formula  space group  functional  result
rubidium tetrachloroaurate(III) (RbAuCl<sub>4</sub>)  No. 15  vdW-DF3-opt2  unit cell volume 673.4 Å³; number of formula units Z 4
CuBe<sub>2</sub>  No. 227  GGA-PBE  unit cell volume (24 atoms) 215.8 Å³
BaMnSb<sub>2</sub>  No. 139  GGA-PBEsol  unit cell volume (16 atoms) 459.5 Å³
yttrium platinum borocarbide (YPt<sub>2</sub>B<sub>2</sub>C)  No. 139  r²SCAN  unit-cell volume (12 atoms) 154.2 Å³
TiNi<sub>6</sub>Pt<sub>4</sub>ZnAl<sub>8</sub>  No. 139  r²SCAN  conventional cell volume 514.0 Å³; number of formula units Z 2; volume per atom 12.85 Å³
Mo<sub>5</sub>Cu<sub>2</sub>  No. 12  GGA-PBEsol  unit cell volume (14 atoms) 202.4 Å³
CsK<sub>2</sub>AuO  No. 123  r²SCAN+rVV10  unit cell volume (Z = 1) 155.3 Å³
Cu<sub>2</sub>BeSiTe<sub>4</sub>  No. 121  r²SCAN  unit cell volume 401.8 Å³; number of atoms in the cell 16
InCuS  No. 28  rVV10  unit cell volume 294.6 Å³; number of atoms in the cell 12
ZnIn<sub>2</sub>GeN<sub>4</sub>  No. 121  HSE06+D3  unit-cell volume (Z = 2) 208.2 Å³; volume per atom 13.01 Å³
cadmoindite (cadmium thioindate)  -  r²SCAN  unit cell volume (56 atoms) 1301 Å³
TaCu2Zn3  P4/mmm  vdW-DF2  unit cell volume 92.05 Å³; number of formula units Z 1; volume per atom 15.34 Å³
Fe<sub>5</sub>Pd  No. 10  r²SCAN  unit cell volume (6 atoms) 75.09 Å³
Fe2P-type barium dichloride  -  GGA-PBEsol  unit cell volume (9 atoms) 254.3 Å³
Ra<sub>2</sub>LuPaO<sub>6</sub>  No. 225  r²SCAN  cell volume V (40 atoms) 679.2 Å³
SrMgPt<sub>2</sub>Sn  No. 119  r²SCAN+D3(BJ)+SOC  unit-cell volume (10 atoms) 217.5 Å³